formula, space group, case, method, remark, result
Li2Si2O5, Imm2, (010) surface, r2SCAN, -, surface ionization potential 5.7 eV
RbLi2SnF8, P-1, -, r2SCAN, -, calculated lowest direct bandgap 2.41 eV; calculated fundamental gap including spin–orbit effects 2.41 eV
Na3ScCr2Te6, C2/m, -, r2SCAN+rVV10, -, E above hull 24 meV per atom; cohesive energy (E_coh) 3.46 eV atom⁻¹; ρ 5.09 g/cm^3; formation energy with SOC -0.941 eV atom⁻¹
Ge5Se6(131) surface, C2/m, terminated by Ge2Se3 (out of Ge5Se6) over Ge5Se6, r2SCAN, -, WF 4.6 eV
MgInGaS4, I-4, -, r2SCAN, -, rms thermal displacement of S atoms parallel to c at 298 K 0.108 angstrom; 298 K rms displacement ⟨u_⊥c²⟩^(1/2) of sulfur atoms 0.107 angstrom
ScZrNi2Al4, Amm2, -, r2SCAN, -, average interband dielectric loss factor ε″ over the 800–2500 nm band 29
niobium diselenide, P63mc, -, r2SCAN+rVV10, -, (ρλ)_max (worst transport axis) 163 ×10⁻¹⁶ Ω m²; charge-current spin polarization Pj 31 %
Ta4AuZnC2, P-6m2, -, r2SCAN, -, free-carrier plasma energy without interband screening 3.75 eV; lowest of the three principal unscreened plasma energies 3.54 eV; energy of the lowest plasmon mode 19.34 eV; solar absorptance of an opaque sample 45 %; visible transmittance T_vis at a film thickness of 10 nm 25 %; spectral width of the indefinite-permittivity range 0.00 eV
LaOBr/GaS heterobilayer, -, -, r2SCAN+rVV10 with HSE06 band edges, -, CBO (LaOBr − GaS) 1.15 eV
K3LaU2S6, C2/m, -, r2SCAN+rVV10, -, effective DOS Nv (T = 300 K) 4.2e+20 per cm³; ΔE to next VB (same spin) 0.00 eV; energy offset to the valence-band maximum of the other spin channel 2.76 eV
Na3PbIn3Br8, R-3m, -, r2SCAN shifted to the HSE06 gap+SOC, -, ordinary-ray index of refraction at a wavelength of 589 nm 2.15; refractive index n in the crystallographic c direction at λ = 589 nm 2.19
a-La2Si2O7, -, "interstitial Cl, mean over sites", HSE06, this method missed its lab check; a learned potential made the glass, "E_vert(+1→0) referenced to the valence band maximum 5.36 eV; +1 → 0 charge transition level below the conduction band bottom, atoms fixed in the relaxed structure of charge state +1 0.49 eV; E_vert(0→-1) referenced to the valence band maximum 3.04 eV; 0 → -1 charge transition level below the conduction band bottom, atoms fixed in the relaxed structure of charge state 0 2.81 eV"
AcFePoO6, P-31c, -, r2SCAN+U, -, mh* (ab plane) 6.3 mₑ; mh* (∥ c) 6.5 mₑ
P21/m ZrTe3(001) on I4/m Ba2CaWO6(110), -, -, r2SCAN+rVV10 with HSE06 band edges, this method failed a lab check: a barrier's change between two metals on one substrate, Schottky barrier height for electrons 2.08 eV; Schottky barrier height for holes 2.16 eV
zinc-blende ZnTe(110) grown on cubic InP(110), -, -, r2SCAN+rVV10, -, ideal work of adhesion 1.29 J/m²; shortest cross-interface distance d_min 2.32 angstrom; dipole-induced energy shift at the interface 0.02 eV
Au2GeS3, Cmc21, -, r2SCAN+rVV10, -, bulk elastic modulus 26 GPa